Dy$_6$IrO$_{12}$ in R$\bar{3}$ / DFT (r2SCAN) / μ$_{net}$ without 4f moments 0.00 μB per formula unit
Tm2Ru2O7 in Fd-3m / DFT (r2SCAN) / μ$_{net}$ without 4f moments 0.00 μB per formula unit
orthorhombic HoFeO$_3$ / r2SCAN+U / μ$_{net}$ without 4f moments 0.00 μB per formula unit
TbCoSn in Pnma / DFT (r2SCAN) / μ$_{net}$ without 4f moments 0.00 μB per formula unit
C15 PrFe$_2$ in Fd$\bar{3}$m / DFT (r2SCAN) / μ$_{net}$ without 4f moments 4.07 μB per formula unit / magnetization excluding 4f moments 0.88 T / percent spin polarization at the Fermi level excluding 4f moments -70
Ba2PmMoO6 in C2/m / r2SCAN+U / μ$_{net}$ without 4f moments 0.00 μB per formula unit
monoclinic UEr2Cs2S6 in C2/m / r2SCAN+rVV10 / μ$_{net}$ without 4f moments 0.00 μB per formula unit
Er$_2$CoGe$_2$ in C2/m / DFT (r2SCAN) / μ$_{net}$ without 4f moments 0.00 μB per formula unit